Simulation summary

MACE-MPA-0 (machine-learned potential) gives BiSeO (I4/mmm) a volume of the unit cell of 254.1 Å³ and a number of formula units Z of 4. DFT-r2SCAN gives LiOsO₄ (C2/m) a volume of the unit cell (24 atoms) of 259.0 Å³. DFT-PBE gives Ag3Cu3GaSb (R3m) a volume of the unit cell (hexagonal axes, 24 atoms) of 402.5 Å³. DFT-r2SCAN gives hcp Os a volume of the unit cell (2 atoms) of 27.89 Å³. DFT-PBEsol gives BaMg2Sb2 (C2/m) a volume of the unit cell (Z = 2) of 316.4 Å³. DFT-PBE predicts that TaRe₂B (Pnma) has a volume of the unit cell of 212.2 Å³, a number of atoms in the cell of 16 and a volume per atom of 13.26 Å³. DFT-PBE predicts that FeVO4 (Immm) has a volume of the unit cell of 113.9 Å³ and a number of atoms in the cell of 12. DFT-PBE predicts that TaVC₂ (R3̄m) has a volume of the unit cell (hexagonal axes) of 121.8 Å³, a number of formula units Z of 3 and a volume per atom of 10.15 Å³. SCAN predicts that TiAuIn (F4̄3m) has a volume of the unit cell of 243.4 Å³ and a number of formula units Z of 4. PET-OMat-S (machine-learned potential) gives NiCuIn (P3m1) a volume of the unit cell of 86.59 Å³ and a number of formula units Z of 2. DFT-r2SCAN predicts that ordered AlSb₀.₇₅As₀.₂₅ (P4̄3m) has a volume of the unit cell (8 atoms) of 222.1 Å³ and a volume per atom of 27.77 Å³. DFT-PBEsol predicts that ZrSi2 (P6422) has a volume of the unit cell of 146.4 Å³ and a number of formula units Z of 3. DFT-r2SCAN predicts that LiB3S5 (P1) has a volume of the unit cell of 164.0 Å³ and a number of atoms in the cell of 9. PBE+D3(BJ) gives CrBr₂ (P1̄) a volume of the unit cell of 76.92 Å³, a number of formula units Z of 1 and a volume per atom of 25.64 Å³. DFT-PBEsol gives Hg₃STe₂ (Imm2) a volume of the unit cell (12 atoms) of 374.2 Å³. r²SCAN+rVV10 gives Ag₃NOF₈ (P4/n) a volume of the unit cell (Z = 2) of 357.2 Å³. SevenNet-0+D3(BJ) (machine-learned potential) predicts that SbPO4 (P21/m) has a volume of the unit cell of 161.8 Å³ and a number of formula units Z of 2. SevenNet-l3i5 (machine-learned potential) predicts that InAuSb₂ (P3m1) (remark: doubtful: it relaxed to a cell whose proportions differ from the given one's by over 8%) has a volume of the unit cell (Z = 1) of 134.5 Å³. rev-vdW-DF2 gives ZnSe (P4/nmm) a volume of the unit cell of 89.94 Å³ and a number of formula units Z of 2. DFT-PBEsol predicts that Rh3Cu4Ni (Cmmm) has a volume of the unit cell (Z = 2) of 195.4 Å³. PET-OMAD-S (machine-learned potential) gives BaZnIn (P-6m2) a volume of the unit cell (Z = 1) of 89.58 Å³. DFT-r2SCAN predicts that BaAlSi (P63/mmc) has a volume of the unit cell (6 atoms) of 166.9 Å³. optB88-vdW predicts that Mo₄Si₂P₇ (R3m) has a volume of the unit cell (hexagonal axes) of 655.2 Å³ and a number of formula units Z of 3. DFT-r2SCAN gives RhZn₂ (P4/mmm) a volume of the unit cell of 49.23 Å³ and a number of atoms in the cell of 3.